Computed values

tetragonal Nb-Mo-Ir compound NbMoIr2 (P4/mmm) by r²SCAN => N_4d(EF) of Nb in states/(eV·Nb atom) 0.62, N_4d(EF) of Mo in states/(eV·Mo atom) 1.02, N_5d(EF) of Ir in states/(eV·Ir atom) 0.47
monoclinic Sr-Pd-Au compound Sr4PdAu (C2/c) by r2SCAN+rVV10 => N_4d(EF) of Sr in states/(eV·Sr atom) 0.68, N_4d(EF) of Pd in states/(eV·Pd atom) 0.051, N_5d(EF) of Au in states/(eV·Au atom) 0.024
Y4SnBiSe2 (P2/m) by r2SCAN+rVV10 => N_4d(EF) of Y in states/(eV·Y atom) 0.40, N_5s(EF) of Sn in states/(eV·Sn atom) 0.002, N_5p(EF) of Sn in states/(eV·Sn atom) 0.13, N_6s(EF) of Bi in states/(eV·Bi atom) 0.002, N_6p(EF) of Bi in states/(eV·Bi atom) 0.093, N_4p(EF) of Se in states/(eV·Se atom) 0.050
orthorhombic Pd-Ga compound PdGa3 (Cmcm) by r²SCAN => N_4d(EF) of Pd in states/(eV·Pd atom) 0.12, N_4s(EF) of Ga in states/(eV·Ga atom) 0.063, N_4p(EF) of Ga in states/(eV·Ga atom) 0.20
orthorhombic V4Si2C (Pbam) by r²SCAN => N_3d(EF) of V in states/(eV·V atom) 0.90, N_3p(EF) of Si in states/(eV·Si atom) 0.094, N_2p(EF) of C in states/(eV·C atom) 0.037
orthorhombic Mg-Cu-Zn compound Mg6Cu2Zn (Immm) by r²SCAN => N_3d(EF) of Cu in states/(eV·Cu atom) 0.047, N_3d(EF) of Zn in states/(eV·Zn atom) 0.004
rhombohedral Ca-Ag-Ga compound Ca4Ag2Ga (R-3m) by r²SCAN => N_3d(EF) of Ca in states/(eV·Ca atom) 0.48, N_4d(EF) of Ag in states/(eV·Ag atom) 0.036, N_4s(EF) of Ga in states/(eV·Ga atom) 0.028, N_4p(EF) of Ga in states/(eV·Ga atom) 0.94
Ni3GaGe3 (R-3) by r²SCAN => N_3d(EF) of Ni in states/(eV·Ni atom) 0.27, N_4s(EF) of Ga in states/(eV·Ga atom) 0.045, N_4p(EF) of Ga in states/(eV·Ga atom) 0.14, N_4s(EF) of Ge in states/(eV·Ge atom) 0.032, N_4p(EF) of Ge in states/(eV·Ge atom) 0.17
tetragonal hafnium copper germanide (Hf4CuGe) (I422) by r²SCAN => N_5d(EF) of Hf in states/(eV·Hf atom) 1.29, N_3d(EF) of Cu in states/(eV·Cu atom) 0.20, N_4s(EF) of Ge in states/(eV·Ge atom) 0.010, N_4p(EF) of Ge in states/(eV·Ge atom) 0.23
Ca2Au2Al6Si3 (I4mm) by r²SCAN => N_3d(EF) of Ca in states/(eV·Ca atom) 0.28, N_5d(EF) of Au in states/(eV·Au atom) 0.051, N_3p(EF) of Al in states/(eV·Al atom) 0.20, N_3p(EF) of Si in states/(eV·Si atom) 0.17
cubic ruthenium gallium germanide (Ru2GaGe) (Fm-3m) by r²SCAN => N_4d(EF) of Ru in states/(eV·Ru atom) 0.76, N_4s(EF) of Ga in states/(eV·Ga atom) 0.044, N_4p(EF) of Ga in states/(eV·Ga atom) 0.11, N_4s(EF) of Ge in states/(eV·Ge atom) 0.054, N_4p(EF) of Ge in states/(eV·Ge atom) 0.095
monoclinic hafnium zinc antimonide (Hf2ZnSb) (P2_1/m) by r²SCAN => N_5d(EF) of Hf in states/(eV·Hf atom) 0.74, N_3d(EF) of Zn in states/(eV·Zn atom) 0.021, N_5s(EF) of Sb in states/(eV·Sb atom) 0.006, N_5p(EF) of Sb in states/(eV·Sb atom) 0.061